LiN3Th2 (R-3m) / r²SCAN / unit cell volume (hexagonal axes, 36 atoms) 607.7 Å³
Al2Cu (P4/mmm) / PBE / unit cell volume 49.05 Å³ / number of atoms in the cell 3
N6NbTa4V (P-6) / PET-OMAD-S (machine-learned potential) / volume of the conventional unit cell 131.0 Å³ / number of atoms in the cell 12
CdHg2Be2O5 (R3m) / CHGNet 0.3.0 (machine-learned potential) / cell volume V (hexagonal axes, 30 atoms) 382.8 Å³
Hf2TiWSi8 (C222) / PBE / cell volume 359.9 Å³ / number of formula units Z 2
zinc-blende OSr / PET-OMat-S (machine-learned potential) / unit cell volume 178.2 Å³ / number of formula units Z 4
Ni2In-type GaMnPt / r²SCAN+rVV10 / volume of the unit cell 89.22 Å³ / number of atoms in the cell 6
BC8 Ge / PBEsol / unit cell volume (16 atoms) 334.0 Å³
LaN4SrTc (P2_1/c) / r²SCAN+rVV10 / conventional cell volume 438.8 Å³ / number of atoms in the cell 28
CsCl-type AuCs (Pm-3m) / PBE / volume of the conventional unit cell 83.68 Å³ / number of formula units Z 1 / volume per atom 41.84 Å³
Ge4Hf3Ru8V (Pm-3m) / PBEsol / cell volume 230.6 Å³ / number of atoms in the cell 16 / volume per atom 14.41 Å³
GaO6Sr2Ta (C2/m) / r²SCAN / cell volume V (20 atoms) 246.7 Å³
AsB3NP (Cm) / PBEsol / cell volume 247.4 Å³ / number of atoms in the cell 24
CaHf4O12Sr3 (P4/mmm) / HSE06 / cell volume (20 atoms) 277.8 Å³
ZnCd3O4 (Pm-3m) / PBE / cell volume 103.6 Å³ / number of formula units Z 1 / volume per atom 12.95 Å³
Ga2GeS (I-42d) / r²SCAN / unit cell volume 353.0 Å³ / number of formula units Z 4
Zn2Al (C2/c) / PBEsol / unit cell volume (Z = 4) 182.8 Å³ / volume per atom 15.23 Å³
ullmannite-type IrSbSe / r²SCAN / unit cell volume (12 atoms) 241.8 Å³
In2PtZn (P6_3/mmc) / HSEsol / volume of the conventional unit cell (Z = 2) 149.1 Å³
AsNP2Sr6 (P2_1/c) / r²SCAN+rVV10 / volume of the unit cell (Z = 2) 589.6 Å³ / volume per atom 29.48 Å³
body-centered cubic V / EAM (force field) / cell volume (2 atoms) 27.82 Å³ / volume per atom 13.91 Å³
Ca2UN3 (C2/m) / r²SCAN / unit cell volume 359.5 Å³ / number of atoms in the cell 24
F5Y (Cmmm) / PBE / conventional cell volume (12 atoms) 175.0 Å³ / volume per atom 14.58 Å³
In2SeTe (R3m) / PBE+D3(BJ) / unit cell volume (hexagonal axes) 385.2 Å³ / number of formula units Z 3
InGa4N2As3 (R3m) / PBEsol / volume of the conventional unit cell (hexagonal axes, 30 atoms) 564.9 Å³
Ba4LiO12Ta3 (P6_3mc) / r²SCAN+D3 / conventional cell volume (40 atoms) 551.6 Å³
Sc3GaAlN5 (Imm2) / SevenNet-l3i5 (machine-learned potential) / cell volume 214.8 Å³ / number of atoms in the cell 20 / volume per atom 10.74 Å³
CaMgCu2As2 (P-3m1) / PBEsol / conventional cell volume 106.1 Å³ / number of formula units Z 1
F6SrTh (P-6) / PBE0 / unit cell volume (8 atoms) 132.2 Å³
As4LaMg4Na (P2/m) / PET-OMat-S+D3(BJ) (machine-learned potential) / volume of the unit cell 233.1 Å³ / number of formula units Z 1
BiLa2O6Ti (R3) / PBE (remark: doubtful) / conventional cell volume (hexagonal axes) 500.8 Å³ / number of atoms in the cell 30 / volume per atom 16.69 Å³
Ba2HfS2Se2 (I4/mmm) / PBEsol / unit-cell volume 392.2 Å³ / number of atoms in the cell 14